Simulation summary

At the r²SCAN + SOC level, free holes in Ba$_2$CaGa$_2$P$_4$ (C2/m) (remark: The undoped crystal's own electrons and holes change the coefficient by 10 μV/K or more up to 10¹⁹ per cm³ at 600 K and up to 10²⁰ at 900 K, and the second set's often at heavier doping and lower temperature too. Those values, of which some even have their sign reversed, hang on the gap, and on giving electrons and holes the same relaxation time. r2SCAN usually makes a gap too narrow. HSE06 gives these bands a gap of 0.86 eV) shows a Seebeck coefficient at 900 K (doping 1e+18 per cm³) of -130 μV/K, a Seebeck coefficient at 900 K (doping 1e+19 per cm³) of 39 μV/K, a Seebeck coefficient at 900 K (doping 1e+20 per cm³) of 314 μV/K and a Seebeck coefficient at 900 K (doping 1e+21 per cm³) of 141 μV/K.
According to r²SCAN + SOC, free carriers (electrons) in MgZn$_2$O$_3$ (Cc) has a Seebeck coefficient at 900 K (doping 1e+18 per cm³) of -473 μV/K, a Seebeck coefficient at 900 K (doping 1e+19 per cm³) of -278 μV/K and a Seebeck coefficient at 900 K (doping 1e+20 per cm³) of -112 μV/K.
At the HSE06 + SOC level, free carriers (electrons) in ZrGeF$_6$ (P2/c) shows a Seebeck coefficient at 900 K (doping 1e+18 per cm³) of -807 μV/K, a Seebeck coefficient at 900 K (doping 1e+19 per cm³) of -609 μV/K, a Seebeck coefficient at 900 K (doping 1e+20 per cm³) of -410 μV/K and a Seebeck coefficient at 900 K (doping 1e+21 per cm³) of -212 μV/K.
According to HSE06 + SOC, free holes in half-Heusler HfPdSn has a Seebeck coefficient at 900 K (doping 1e+18 per cm³) of -22 μV/K, a Seebeck coefficient at 900 K (doping 1e+19 per cm³) of 232 μV/K, a Seebeck coefficient at 900 K (doping 1e+20 per cm³) of 298 μV/K and a Seebeck coefficient at 900 K (doping 1e+21 per cm³) of 123 μV/K.
According to r²SCAN + SOC, free carriers (electrons) in Rb$_2$AgNbS$_4$ (Fddd) has a Seebeck coefficient at 900 K (doping 1e+18 per cm³) of -796 μV/K, a Seebeck coefficient at 900 K (doping 1e+19 per cm³) of -598 μV/K, a Seebeck coefficient at 900 K (doping 1e+20 per cm³) of -399 μV/K and a Seebeck coefficient at 900 K (doping 1e+21 per cm³) of -200 μV/K.
According to r²SCAN + SOC, free holes in Mg$_3$MoN$_4$ (Pmn2$_1$) has a Seebeck coefficient at 900 K (doping 1e+18 per cm³) of 856 μV/K, a Seebeck coefficient at 900 K (doping 1e+19 per cm³) of 658 μV/K, a Seebeck coefficient at 900 K (doping 1e+20 per cm³) of 460 μV/K and a Seebeck coefficient at 900 K (doping 1e+21 per cm³) of 265 μV/K.
At the HSE06 + SOC level, free holes in Sr$_2$Sc$_2$O$_5$ (C2/m) shows a Seebeck coefficient at 900 K (doping 1e+18 per cm³) of 811 μV/K, a Seebeck coefficient at 900 K (doping 1e+19 per cm³) of 612 μV/K, a Seebeck coefficient at 900 K (doping 1e+20 per cm³) of 415 μV/K and a Seebeck coefficient at 900 K (doping 1e+21 per cm³) of 224 μV/K.
At the r²SCAN + SOC level, free holes in Mo$_2$Se$_3$S (P-6m2) (remark: The undoped crystal's own electrons and holes change the coefficient by 10 μV/K or more up to 10¹⁹ per cm³ at 600 K and up to 10¹⁹ at 900 K, and the second set's often at heavier doping and lower temperature too. Those values, of which some even have their sign reversed, hang on the gap, and on giving electrons and holes the same relaxation time. r2SCAN usually makes a gap too narrow) shows a Seebeck coefficient at 900 K (doping 1e+19 per cm³) of 157 μV/K, a Seebeck coefficient at 900 K (doping 1e+20 per cm³) of 272 μV/K and a Seebeck coefficient at 900 K (doping 1e+21 per cm³) of 128 μV/K.
According to r²SCAN + SOC, holes in ReTe2 (P-1) (remark: The undoped crystal's own electrons and holes change the coefficient by 10 μV/K or more up to 10¹⁹ per cm³ at 600 K and up to 10²⁰ at 900 K, and the second set's often at heavier doping and lower temperature too. Those values hang on the gap, and on giving electrons and holes the same relaxation time. r2SCAN usually makes a gap too narrow. HSE06 gives these bands a gap of 0.81 eV) has a Seebeck coefficient at 900 K (doping 1e+18 per cm³) of 133 μV/K, a Seebeck coefficient at 900 K (doping 1e+19 per cm³) of 207 μV/K, a Seebeck coefficient at 900 K (doping 1e+20 per cm³) of 269 μV/K and a Seebeck coefficient at 900 K (doping 1e+21 per cm³) of 99 μV/K.
At the r²SCAN + SOC level, electrons in RbCuO (I4/mmm) shows a Seebeck coefficient at 900 K (doping 1e+18 per cm³) of -623 μV/K, a Seebeck coefficient at 900 K (doping 1e+19 per cm³) of -426 μV/K, a Seebeck coefficient at 900 K (doping 1e+20 per cm³) of -237 μV/K and a Seebeck coefficient at 900 K (doping 1e+21 per cm³) of -81 μV/K.
According to HSE06 + SOC, free carriers (electrons) in laurionite-type strontium hydroxide iodide has a Seebeck coefficient at 900 K (doping 1e+18 per cm³) of -490 μV/K, a Seebeck coefficient at 900 K (doping 1e+19 per cm³) of -295 μV/K and a Seebeck coefficient at 900 K (doping 1e+20 per cm³) of -128 μV/K.
At the r²SCAN + SOC level, free carriers (electrons) in Mg$_3$Ti$_2$O$_7$ (Cmc2$_1$) shows a Seebeck coefficient at 900 K (doping 1e+18 per cm³) of -839 μV/K, a Seebeck coefficient at 900 K (doping 1e+19 per cm³) of -641 μV/K, a Seebeck coefficient at 900 K (doping 1e+20 per cm³) of -443 μV/K and a Seebeck coefficient at 900 K (doping 1e+21 per cm³) of -248 μV/K.
According to r²SCAN + SOC, free holes in Bi$_2$Te$_2$Se (P2$_1$/m) (remark: The undoped crystal's own electrons and holes change the coefficient by 10 μV/K or more up to 10¹⁹ per cm³ at 300 K, up to 10²⁰ at 600 K and up to 10²¹ at 900 K, and the second set's often at heavier doping and lower temperature too. Those values, of which some even have their sign reversed, hang on the gap, and on giving electrons and holes the same relaxation time. r2SCAN usually makes a gap too narrow. HSE06 gives these bands a gap of 0.17 eV) has a Seebeck coefficient at 900 K (doping 1e+18 per cm³) of -129 μV/K, a Seebeck coefficient at 900 K (doping 1e+19 per cm³) of -123 μV/K, a Seebeck coefficient at 900 K (doping 1e+20 per cm³) of -61 μV/K and a Seebeck coefficient at 900 K (doping 1e+21 per cm³) of 113 μV/K.
According to HSE06 + SOC, electrons in monoclinic InVO4 (C2/m) has a Seebeck coefficient at 900 K (doping 1e+18 per cm³) of -759 μV/K, a Seebeck coefficient at 900 K (doping 1e+19 per cm³) of -560 μV/K, a Seebeck coefficient at 900 K (doping 1e+20 per cm³) of -362 μV/K and a Seebeck coefficient at 900 K (doping 1e+21 per cm³) of -163 μV/K.
At the HSE06 + SOC level, free holes in beta-potassium sulphate (remark: The holes are so heavy that they may hop rather than move in bands, which the calculation assumes) shows a Seebeck coefficient at 900 K (doping 1e+18 per cm³) of 882 μV/K, a Seebeck coefficient at 900 K (doping 1e+19 per cm³) of 684 μV/K, a Seebeck coefficient at 900 K (doping 1e+20 per cm³) of 486 μV/K and a Seebeck coefficient at 900 K (doping 1e+21 per cm³) of 288 μV/K.
At the r²SCAN + SOC level, free carriers (electrons) in Ca$_2$Zr$_3$O$_8$ (C2/m) shows a Seebeck coefficient at 900 K (doping 1e+18 per cm³) of -691 μV/K, a Seebeck coefficient at 900 K (doping 1e+19 per cm³) of -493 μV/K, a Seebeck coefficient at 900 K (doping 1e+20 per cm³) of -299 μV/K and a Seebeck coefficient at 900 K (doping 1e+21 per cm³) of -132 μV/K.
At the r²SCAN + SOC level, free holes in Mg$_2$PtSi (P6$_3$/mmc) (remark: The undoped crystal's own electrons and holes change the coefficient by 10 μV/K or more up to 10²¹ per cm³ at 300 K, up to 10²¹ at 600 K and up to 10²¹ at 900 K, and the second set's often at heavier doping and lower temperature too. Those values hang on the overlap, and on giving electrons and holes the same relaxation time) shows a Seebeck coefficient at 900 K (doping 1e+18 per cm³) of 2 μV/K, a Seebeck coefficient at 900 K (doping 1e+19 per cm³) of 2 μV/K and a Seebeck coefficient at 900 K (doping 1e+20 per cm³) of 2 μV/K.
According to HSE06 + SOC, holes in SrIr2Ge2 (I4/mmm) has a Seebeck coefficient at 900 K (doping 1e+18 per cm³) of -2 μV/K, a Seebeck coefficient at 900 K (doping 1e+19 per cm³) of -2 μV/K, a Seebeck coefficient at 900 K (doping 1e+20 per cm³) of -2 μV/K and a Seebeck coefficient at 900 K (doping 1e+21 per cm³) of -2 μV/K.
According to r²SCAN + SOC, free carriers (electrons) in ZrPtGe (Pnma) (remark: The undoped crystal's own electrons and holes change the coefficient by 10 μV/K or more up to 10²⁰ per cm³ at 300 K, up to 10²⁰ at 600 K and up to 10²¹ at 900 K, and the second set's often at heavier doping and lower temperature too. Those values hang on the overlap, and on giving electrons and holes the same relaxation time. HSE06 gives these bands no gap) has a Seebeck coefficient at 900 K (doping 1e+18 per cm³) of -22 μV/K, a Seebeck coefficient at 900 K (doping 1e+19 per cm³) of -23 μV/K, a Seebeck coefficient at 900 K (doping 1e+20 per cm³) of -32 μV/K and a Seebeck coefficient at 900 K (doping 1e+21 per cm³) of -74 μV/K.
According to HSE06 + SOC, holes in YAl7N8 (Cm) (remark: The holes are so heavy that they may hop rather than move in bands, which the calculation assumes) has a Seebeck coefficient at 900 K (doping 1e+18 per cm³) of 826 μV/K, a Seebeck coefficient at 900 K (doping 1e+19 per cm³) of 628 μV/K, a Seebeck coefficient at 900 K (doping 1e+20 per cm³) of 430 μV/K and a Seebeck coefficient at 900 K (doping 1e+21 per cm³) of 233 μV/K.
At the HSE06 + SOC level, free carriers (electrons) in calcium triphosphide (P-1) shows a Seebeck coefficient at 900 K (doping 1e+18 per cm³) of -102 μV/K, a Seebeck coefficient at 900 K (doping 1e+19 per cm³) of -204 μV/K and a Seebeck coefficient at 900 K (doping 1e+20 per cm³) of -104 μV/K.
According to r²SCAN + SOC, holes in CuAu-ordered Ga2AsP (P-4m2) has a Seebeck coefficient at 900 K (doping 1e+18 per cm³) of 649 μV/K, a Seebeck coefficient at 900 K (doping 1e+19 per cm³) of 452 μV/K, a Seebeck coefficient at 900 K (doping 1e+20 per cm³) of 263 μV/K and a Seebeck coefficient at 900 K (doping 1e+21 per cm³) of 110 μV/K.
According to r²SCAN + SOC, holes in Sr3TeSe2 (P-3m1) has a Seebeck coefficient at 900 K (doping 1e+18 per cm³) of 607 μV/K, a Seebeck coefficient at 900 K (doping 1e+19 per cm³) of 410 μV/K, a Seebeck coefficient at 900 K (doping 1e+20 per cm³) of 223 μV/K and a Seebeck coefficient at 900 K (doping 1e+21 per cm³) of 91 μV/K.
At the r²SCAN + SOC level, free holes in TlMo$_3$Te$_3$ (P6$_3$/m) (remark: The undoped crystal's own electrons and holes change the coefficient by 10 μV/K or more up to 10²⁰ per cm³ at 300 K, up to 10²⁰ at 600 K and up to 10²⁰ at 900 K, and the second set's often at heavier doping and lower temperature too. Those values, of which some even have their sign reversed, hang on the overlap, and on giving electrons and holes the same relaxation time. r2SCAN can close a real gap. HSE06 gives these bands no gap) shows a Seebeck coefficient at 900 K (doping 1e+18 per cm³) of -2 μV/K, a Seebeck coefficient at 900 K (doping 1e+19 per cm³) of -2 μV/K, a Seebeck coefficient at 900 K (doping 1e+20 per cm³) of -2 μV/K and a Seebeck coefficient at 900 K (doping 1e+21 per cm³) of -24 μV/K.
According to r²SCAN + SOC, free carriers (electrons) in AgCuCdGeSe$_4$ (I-4) (remark: The undoped crystal's own electrons and holes change the coefficient by 10 μV/K or more up to 10¹⁸ per cm³ at 600 K and up to 10¹⁹ at 900 K, and the second set's often at heavier doping and lower temperature too. Those values hang on the gap, and on giving electrons and holes the same relaxation time. r2SCAN usually makes a gap too narrow. HSE06 gives these bands a gap of 0.76 eV) has a Seebeck coefficient at 900 K (doping 1e+18 per cm³) of -86 μV/K, a Seebeck coefficient at 900 K (doping 1e+19 per cm³) of -111 μV/K and a Seebeck coefficient at 900 K (doping 1e+20 per cm³) of -96 μV/K.
According to HSE06 + SOC, electrons in SrLa2O4 (Fd-3m) has a Seebeck coefficient at 900 K (doping 1e+18 per cm³) of -615 μV/K, a Seebeck coefficient at 900 K (doping 1e+19 per cm³) of -419 μV/K, a Seebeck coefficient at 900 K (doping 1e+20 per cm³) of -243 μV/K and a Seebeck coefficient at 900 K (doping 1e+21 per cm³) of -112 μV/K.
According to HSE06 + SOC, free carriers (electrons) in MgAuO$_2$ (Cmmm) has a Seebeck coefficient at 900 K (doping 1e+18 per cm³) of 150 μV/K, a Seebeck coefficient at 900 K (doping 1e+19 per cm³) of 128 μV/K, a Seebeck coefficient at 900 K (doping 1e+20 per cm³) of -170 μV/K and a Seebeck coefficient at 900 K (doping 1e+21 per cm³) of -216 μV/K.
According to HSE06 + SOC, free holes in BaAsSe$_2$ (C2) has a Seebeck coefficient at 900 K (doping 1e+18 per cm³) of 759 μV/K, a Seebeck coefficient at 900 K (doping 1e+19 per cm³) of 561 μV/K, a Seebeck coefficient at 900 K (doping 1e+20 per cm³) of 363 μV/K and a Seebeck coefficient at 900 K (doping 1e+21 per cm³) of 168 μV/K.
According to HSE06 + SOC, free holes in molybdenum(VI) oxide (Pna2$_1$) has a Seebeck coefficient at 900 K (doping 1e+18 per cm³) of 873 μV/K, a Seebeck coefficient at 900 K (doping 1e+19 per cm³) of 675 μV/K, a Seebeck coefficient at 900 K (doping 1e+20 per cm³) of 476 μV/K and a Seebeck coefficient at 900 K (doping 1e+21 per cm³) of 277 μV/K.
At the r²SCAN + SOC level, free holes in PZT 20/80 (Cmm2) shows a Seebeck coefficient at 900 K (doping 1e+18 per cm³) of 632 μV/K, a Seebeck coefficient at 900 K (doping 1e+19 per cm³) of 434 μV/K, a Seebeck coefficient at 900 K (doping 1e+20 per cm³) of 242 μV/K and a Seebeck coefficient at 900 K (doping 1e+21 per cm³) of 90 μV/K.
At the r²SCAN + SOC level, free holes in LiMgVO$_4$ (Cmcm) shows a Seebeck coefficient at 900 K (doping 1e+18 per cm³) of 793 μV/K, a Seebeck coefficient at 900 K (doping 1e+19 per cm³) of 595 μV/K, a Seebeck coefficient at 900 K (doping 1e+20 per cm³) of 398 μV/K and a Seebeck coefficient at 900 K (doping 1e+21 per cm³) of 212 μV/K.
At the HSE06 + SOC level, free holes in Ba$_2$PtH$_6$ (Cmce) shows a Seebeck coefficient at 900 K (doping 1e+18 per cm³) of 784 μV/K, a Seebeck coefficient at 900 K (doping 1e+19 per cm³) of 586 μV/K, a Seebeck coefficient at 900 K (doping 1e+20 per cm³) of 387 μV/K and a Seebeck coefficient at 900 K (doping 1e+21 per cm³) of 182 μV/K.